Simulation summary

According to r2SCAN, YIr3B4 (P63/m, No. 176) has a cell volume V of 181.1 Å³, a number of atoms in the cell of 16 and a volume per atom of 11.32 Å³. According to PBEsol, ScGaN2 (P4/nmm, No. 129) has a unit cell volume of 82.91 Å³ and a number of formula units Z of 2. According to PBEsol+U, NiHgF6 (R-3, No. 148) has a volume of the unit cell (hexagonal axes) of 298.8 Å³, a number of formula units Z of 3 and a volume per atom of 12.45 Å³. At the r2SCAN level, Co2PdP (Cmcm) shows a unit cell volume of 189.8 Å³ and a number of atoms in the cell of 16. At the PBE+D3(BJ) level, AlBN2 (Imm2, No. 44) shows a unit cell volume (32 atoms) of 307.2 Å³. According to r2SCAN+rVV10, Na2WTcO6 (P21/c, No. 14) has a conventional cell volume of 223.2 Å³, a number of formula units Z of 2 and a volume per atom of 11.16 Å³. According to PBE, AgAsS2 (R-3m, No. 166) has a cell volume (hexagonal axes, 12 atoms) of 231.0 Å³. At the r2SCAN level, Ti2VSn (Cmcm) shows a volume of the unit cell of 271.1 Å³ and a number of formula units Z of 4. According to PET-MAD-S 1.6 (machine-learned potential), CsCl-type NiAl has a unit-cell volume (2 atoms) of 23.46 Å³. According to optB88-vdW, HfZrPdZn (P4mm) has a unit cell volume (Z = 1) of 74.21 Å³ and a volume per atom of 18.55 Å³. According to r2SCAN+rVV10, K2HgTe2 (Pbam, No. 55) has a volume of the conventional unit cell of 382.3 Å³, a number of formula units Z of 2 and a volume per atom of 38.23 Å³. According to r2SCAN, Sr2AlBiO6 (Fm-3m, No. 225) has a unit cell volume (Z = 4) of 503.2 Å³ and a volume per atom of 12.58 Å³. According to r2SCAN, In2PBi (I-42d, No. 122) has a volume of the conventional unit cell (Z = 4) of 502.5 Å³. At the LDA level, LiAu3O2 (R-3m, No. 166) shows a conventional cell volume (hexagonal axes, Z = 3) of 272.4 Å³ and a volume per atom of 15.13 Å³. According to r2SCAN, BeMg2Zn2Te5 (R3m, No. 160) has a cell volume V (hexagonal axes, 30 atoms) of 880.7 Å³. At the r2SCAN level, La2Ru (P42/mnm) shows a unit cell volume of 192.5 Å³, a number of atoms in the cell of 6 and a volume per atom of 32.09 Å³. At the PBE level, Nb2MnFe3Si3 (Ima2, No. 46) shows a volume of the unit cell (36 atoms) of 474.5 Å³. At the r2SCAN level, PtRh3 (Cmmm, No. 65) shows a cell volume (8 atoms) of 113.3 Å³. According to r2SCAN+rVV10, Na3Mn8As3Te5 (Pmm2, No. 25) has a cell volume V of 480.3 Å³ and a number of atoms in the cell of 19. According to r2SCAN+rVV10, Li4BaCd (P-3m1) has a unit cell volume (Z = 2) of 340.8 Å³. According to r2SCAN, ZrCoAl (P-62m, No. 189) has a unit cell volume (9 atoms) of 141.3 Å³ and a volume per atom of 15.70 Å³. At the PBEsol level, SnPb7S2Se2Te4 (I4mm, No. 107) shows a unit cell volume (32 atoms) of 962.3 Å³ and a volume per atom of 30.07 Å³. At the r2SCAN level, D023-ZrGa3 (I4/mmm, No. 139) shows a unit-cell volume (16 atoms) of 273.3 Å³. According to AM05, LaBi3 (Pm-3m, No. 221) has a volume of the conventional unit cell of 123.8 Å³ and a number of formula units Z of 1.